Computed values

Within PBEsol, anti-CdCl2-type Cs₂O is found to have a unit cell volume (hexagonal axes) of 304.3 Å³ and a number of atoms in the cell of 9. Within PBEsol, W3MoSi2C6 (P3m1) is found to have a unit cell volume (12 atoms) of 141.4 Å³. Within r²SCAN, YMgFe₂ (Pmma, orthorhombic) is found to have a unit cell volume (Z = 10) of 808.4 Å³. V₃CuN (Pm3̄m, cubic) was studied in PBEsol, where its conventional cell volume equals 57.17 Å³ and its number of atoms in the cell equals 5. Within MS2, NbP (P63/mmc) is found to have a unit-cell volume (Z = 2) of 64.95 Å³. Within r²SCAN, wurtzite InSb (P6₃mc, hexagonal) is found to have a unit cell volume (4 atoms) of 140.9 Å³ and a volume per atom of 35.22 Å³. Within PBE, AgHgSI (Pmma, orthorhombic) is found to have a conventional cell volume (Z = 4) of 492.6 Å³. Sc3C2 (C2/m) was studied in r²SCAN, where its cell volume V (Z = 4) equals 320.0 Å³ and its volume per atom equals 16.00 Å³. Within rVV10, Hf₂Cd (I4/mmm, tetragonal) is found to have a unit-cell volume (6 atoms) of 131.9 Å³. CaZn2Si (R-3m) was studied in PBEsol, where its unit-cell volume (hexagonal axes, 12 atoms) equals 233.1 Å³. La₂MgNi₄As₃ (P4̄m2, tetragonal) was studied in r²SCAN, where its unit cell volume (Z = 1) equals 172.1 Å³. Within SCAN+rVV10, NaCl-type CsBr is found to have a cell volume V (8 atoms) of 377.1 Å³. HfZrC (Pmn21) was studied in optB86b-vdW, where its unit cell volume (6 atoms) equals 99.57 Å³. Sc₃AsSe₂ (Immm, orthorhombic) was studied in r²SCAN, where its cell volume (12 atoms) equals 245.5 Å³ and its volume per atom equals 20.46 Å³. Within PET-OMAD-S (machine-learned potential), BaSrPt2Ga2 (P-3m1) is found to have a unit-cell volume of 148.8 Å³, a number of formula units Z of 1 and a volume per atom of 24.79 Å³. HfPtS4 (P-3m1) was studied in r2SCAN+rVV10, where its cell volume V equals 123.6 Å³ and its number of formula units Z equals 1. Within LDA, MgBaSi (P4/nmm) is found to have a volume of the conventional unit cell (Z = 2) of 164.8 Å³. SrLaMgTaO₆ (Pc, monoclinic) was studied in r2SCAN+rVV10, where its unit cell volume equals 251.4 Å³ and its number of formula units Z equals 2. Within r2SCAN+rVV10, Ru₂Si (Fm3̄m, cubic) is found to have a cell volume V (Z = 4) of 174.4 Å³ and a volume per atom of 14.53 Å³. NaSb (P2₁/c, monoclinic) was studied in r2SCAN0, where its unit cell volume (Z = 8) equals 472.0 Å³. La₂GeNbN₅ (Cmc2₁, orthorhombic) was studied in r²SCAN, where its cell volume (Z = 4) equals 499.0 Å³ and its volume per atom equals 13.86 Å³. SrRh₂Zn₃ (P6/mmm, hexagonal) was studied in r²SCAN, where its unit-cell volume equals 106.9 Å³ and its number of atoms in the cell equals 6. ZnHOF (Pmn2₁, orthorhombic) was studied in LDA, where its volume of the conventional unit cell (8 atoms) equals 69.16 Å³. SrYCuTe2Se (Cmcm) was studied in r2SCAN+rVV10, where its unit-cell volume equals 652.8 Å³ and its number of formula units Z equals 4. Within SevenNet-l3i5 (machine-learned potential), cubic perovskite BaPbO₃ is found to have a volume of the unit cell of 82.74 Å³, a number of formula units Z of 1 and a volume per atom of 16.55 Å³. SbIO₆ (Pn3̄, cubic) was studied in r2SCAN+rVV10, where its unit-cell volume equals 386.6 Å³ and its number of formula units Z equals 4. Rb₁₂NpO₇ (R3̄, rhombohedral) was studied in r2SCAN+rVV10, where its unit cell volume (hexagonal axes) equals 2372 Å³, its number of atoms in the cell equals 60 and its volume per atom equals 39.54 Å³. Within LDA, TaMo2SnSe3S5 (P3m1) is found to have a volume of the conventional unit cell (12 atoms) of 230.8 Å³. Within CHGNet 0.3.0 (machine-learned potential), LaCoO₂Te (Pmm2, orthorhombic) (remark: doubtful: it relaxed to a cell whose proportions differ from the given one's by over 8%) is found to have a unit cell volume (Z = 1) of 98.94 Å³. Ca₂Pd₂Au₃ (C2/m, monoclinic) was studied in r2SCAN+SOC, where its unit-cell volume (Z = 2) equals 281.8 Å³. SrPdRhGe₂ (I4̄m2, tetragonal) was studied in MS-B86bl, where its unit-cell volume (10 atoms) equals 195.8 Å³. LiN₃ (C2/m, monoclinic) was studied in HSE06, where its conventional cell volume (8 atoms) equals 87.84 Å³.